## Mg3MnO4 (Pmmm, orthorhombic), +1.6% biaxial strain in the (010) plane, other dimensions held
HSE results
calculated band gap: 3.7 eV

## half-Heusler TiPtGe, at 15 GPa
SCAN results
calculated band gap: 1.3 eV

## Au2Sn3 (P63/mmc)
r²SCAN results
calculated band gap: 0.0 eV

## AgCuZnSiTe4 (I-4, tetragonal)
HSE03+SOC results
calculated band gap: 0.6 eV

## LiCa2YSe4 (P2/m, monoclinic)
HSE results
calculated band gap: 2.1 eV

## SiC2N6H12F6 (C2/m, monoclinic)
HSE results
calculated band gap: 6.7 eV

## Y2MgAu4Si3 (P-4m2, tetragonal)
r²SCAN results
calculated band gap: 0.0 eV

## SbAsS3 (Pnma, orthorhombic)
G0W0 with spin-orbit coupling results
calculated band gap: 1.4 eV
measured: SbAsS3 (amorphous): optical gap 1.93 eV (film, 298 K, indirect allowed Tauc fit, as-prepared, optical transmission)